## PtPdAg14 in Amm2, #38, neutral point defect V_{Ag} (site 4 of 7), 32-atom simulation cell
DFT (r2SCAN) results
average outward relaxation of the first-neighbor shell around the defect: -0.030 Å
greatest distance moved by any host atom: 0.070 Å

## TaSn2Pt2Se10 in P-3m1, #164, neutral point defect Ta_{Sn}, 45-atom simulation cell
r2SCAN+D3(BJ) results
average outward relaxation of the first-neighbor shell around the defect: -0.112 Å
greatest distance moved by any host atom: 0.159 Å

## Ga7N2P2As3 in P1, #1, neutral point defect P_{N} (site 1 of 2), 28-atom simulation cell
DFT (r2SCAN) results
average outward relaxation of the first-neighbor shell around the defect: 0.268 Å
greatest distance moved by any host atom: 0.322 Å

## CdHgS2 in I-42d, #122, neutral point defect Cd_{Hg}, 32-atom simulation cell
DFT (r2SCAN) results
average outward relaxation of the first-neighbor shell around the defect: -0.021 Å
greatest distance moved by any host atom: 0.021 Å

## ScTiCu4Al2 in Fddd, #70, neutral point defect V_{Cu}, 32-atom simulation cell
DFT (r2SCAN) results
average outward relaxation of the first-neighbor shell around the defect: -0.021 Å
greatest distance moved by any host atom: 0.152 Å

## Hf4Zr3N7 in C2/m, #12, neutral point defect V_{Hf} (site 2 of 2), 42-atom simulation cell
DFT (r2SCAN) results
average outward relaxation of the first-neighbor shell around the defect: 0.120 Å
greatest distance moved by any host atom: 0.123 Å

## Ba2SrTi3O9 in Cmm2, #35, neutral point defect V_{O} (site 4 of 4), 30-atom simulation cell
DFT (r2SCAN) results
average outward relaxation of the first-neighbor shell around the defect: 0.104 Å
greatest distance moved by any host atom: 0.141 Å